Calculations on Rb2Mn3Te4 in Ibam (temperature: 300) with Boltzmann equation in PET-OMat, on a structure that the potential relaxed and DFT didn't yield a mode-averaged relative phonon linewidth ⟨Γ/ω⟩ (MLFF + BTE, 300 K) of 4.20 %, a relative weight of the Wigner coherence term in κ_lat at room temperature (BTE with an ML interatomic potential) of 21.00 %, a relative weight of the four-phonon channel in the scattering of phonons that carry heat, from MLIP-based Boltzmann transport at room temperature of 24.0 % and a MFP below which phonons contribute 50% of κ_lat at room temperature (ML potential, BTE) of 7.1 nm.